Computed values

Compound & Symmetry & Case & Method & Remark & Result \\
\hline
CsAuF6 & R-3m, rhombohedral & +1% (0001) biaxial strain & HSE06 & - & lattice constant a 8.265 Å; lattice constant c 8.156 Å; density 4.583 g/cm³; mean distance to the nearest neighbour 2.065 Å; shortest distance from Au to its first shell of neighbours 1.896 Å; longest distance from Au to its first shell of neighbours 1.896 Å \\
AgCuScCl6 & C2/c, monoclinic & - & r²SCAN+U & - & magnetic moment 0.00 μB/atom \\
GeS2 & I-42d, tetragonal & conduction electrons & PBEsol on HSE06 bands+SOC & - & highest phonon energy 52 meV \\
Cs2U2S5 & Cmce, orthorhombic & - & HSE06 & - & theoretical least direct gap 1.98 eV \\
HfZr3S6Se2 & R-3m & - & LAK & doubtful: it includes the strain energy of another functional's geometry & formation energy -1.74 eV/atom \\
Pb4SeSTe2 & I-4, tetragonal & - & PBEsol & - & volume 41.4 Å³/atom \\
NiPt2 & Cmcm, orthorhombic & - & r²SCAN+SOC & - & spin magnetisation 0.43 T \\
Ca2TeS & P63/mmc, hexagonal & - & r²SCAN+SOC & - & valence spin splitting 0.00 meV; valence spin splitting coefficient α 0.00 eV Å; conduction spin splitting 0.00 meV; conduction spin splitting coefficient α 0.00 eV Å \\